1. AuScTe3 (P21/m): r2SCAN+rVV10 net moment per formula unit 0.00 μB
2. yttrium oxytelluride (I4/mmm): r2SCAN+D4 net moment per formula unit 0.00 μB
3. ScAuIn (P-62c): r2SCAN magnetic moment 0.00 μB per formula unit
4. CuRh2O4 (Fd-3m): PBE net moment 0.98 μB/formula unit
5. RbK2Ni3F9 (P63/mmc): r2SCAN total magnetic moment per formula unit 0.00 μB
6. Co3Pt4Cu (P4/mmm): r2SCAN total magnetic moment per formula unit 7.62 μB
7. Ca3Pr4C2Br10 (P-1): r2SCAN+rVV10 (remark: 4f moments left out) net moment 0.00 μB/formula unit
8. Co2MnO6 (Cmce): r2SCAN+U+rVV10 magnetic moment 3.00 μB/formula unit